Within HSE06, BaNiF4 (Cmc21) (on the r2SCAN+D4 structure) (remark: on the structure from r²SCAN+D4, of the electrons alone, at long wavelengths) is found to have a RI of 1.55 and a refractive index anisotropy (Δn) of 0.0399.

Within r²SCANh, of the electrons alone, at long wavelengths, Ti3Cu3Li5GeO12 (No. 2) is found to have a RI of 2.240 and a refractive index anisotropy (Δn) of 0.279.

Within HSE06, Eu2W3O12 (europium(III) tungstate) (No. 15) (r2SCAN-optimized structure) (remark: on the structure from r²SCAN, of the electrons alone, at long wavelengths) is found to have a RI of 1.94 and a refractive index anisotropy (Δn) of 0.0442.

corundum-type rhodium(III) oxide was studied in PBEsol, of the electrons alone, at long wavelengths, where its RI equals 4.427 and its refractive index anisotropy (Δn) equals 0.270.

As measured, BaSO4 (Pnma) has a refractive index of 1.636 (barite, at 589 nm, single value) and a size of the birefringence of 0.012 (baryte, single crystal, at 589 nm). Within PBE0, barite (barium sulfate) (remark: of the electrons alone, at long wavelengths) is found to have a RI of 1.62 and a refractive index anisotropy (Δn) of 0.0131.

SnZrO3 (No. 148) was studied in HSE06+D3, of the electrons alone, at long wavelengths, where its RI equals 2.117 and its refractive index anisotropy (Δn) equals 0.159.

Within r²SCAN, of the electrons alone, at long wavelengths, ordered K0.5Na0.5Cu3S2 (No. 166) is found to have a RI of 2.467 and a refractive index anisotropy (Δn) of 0.706.